{"compound": "TiSnS3", "space_group": "#62", "method": "r2SCAN+rVV10", "volume per atom [A^3/atom]": 20.0}
{"compound": "InP (indium phosphide)", "system": "-1.5% (001) biaxial strain", "experimental value": "unstrained InP (F-43m): hole mass = 0.4 m_e (298 K)", "method": "vdW-DF-C09", "hole conductivity effective mass (directional harmonic mean) [mₑ]": 0.107, "ΔE vs. the undeformed cell [meV/atom]": 3.245, "average in-plane normal stress (+ tensile, − compressive) [GPa]": -1.354}
{"compound": "FeNiHf2O6", "space_group": "#146", "method": "r2SCAN", "maximum spin magnetic moment on a single atom [μB]": 3.711}
{"compound": "Rb2Mn4AuAs3", "space_group": "#123", "method": "r2SCAN+rVV10", "maximum local moment m_max [μB]": 3.93, "volume magnetization μ_0M [T]": 0.00}